DFT results

## AuSbAs in P2$_1$3, cubic, pressure: 4 GPa
N12 results
reflectivity at 589 nm: 63.39 %
refractive index at 193 nm: 1.127
imaginary refractive index (193 nm): 2.089

## P$_2$Ir$_2$O$_7$ in Fd$\bar{3}$m, cubic
DFT (PBEsol) results
reflectivity at 589 nm: 29.51 %
refractive index at 589 nm: 2.352
imaginary refractive index (589 nm): 1.453
refractive index at 193 nm: 1.948
imaginary refractive index (193 nm): 2.162

## BiY$_2$O$_2$ in I4/mmm, tetragonal
DFT (PBEsol) results
reflectivity at 589 nm: 6.103 %
refractive index at 193 nm: 1.334
imaginary refractive index (193 nm): 1.588

## Al$_2$NbMo$_3$N$_2$ in P3m1, trigonal
r2SCAN meta-GGA results
reflectivity at 589 nm: 51.67 %
refractive index at 589 nm: 4.189
imaginary refractive index (589 nm): 2.783
refractive index at 193 nm: 1.887
imaginary refractive index (193 nm): 2.582

## CoIrRu in Pmm2, orthorhombic
DFT (PBEsol) results
reflectivity at 589 nm: 76.12 %
refractive index at 589 nm: 3.052
refractive index at 193 nm: 0.852

## Mo$_4$W$_5$Ta in P4/mmm, tetragonal, biaxial ε$_∥$ = +3%, (001) plane
r2SCAN-L results
reflectivity at 589 nm: 57.89 %
refractive index at 589 nm: 3.854
imaginary refractive index (589 nm): 3.612
refractive index at 193 nm: 0.998
imaginary refractive index (193 nm): 3.007

## Cu$_7$Si$_2$ in P$\bar{3}$m1, trigonal, pressure: 12 GPa
DFT (PBEsol) results
reflectivity at 589 nm: 44.94 %
refractive index at 589 nm: 2.158
imaginary refractive index (589 nm): 2.389
refractive index at 193 nm: 1.572
imaginary refractive index (193 nm): 1.983

## Hf2V3Fe in R-3m
r2SCAN meta-GGA results
reflectivity at 589 nm: 66.14 %
refractive index at 193 nm: 1.344

## Bi$_8$AuAg in C222, orthorhombic
BEEF-vdW results
remark: doubtful
reflectivity at 589 nm: 66.53 %
imaginary refractive index (589 nm): 4.260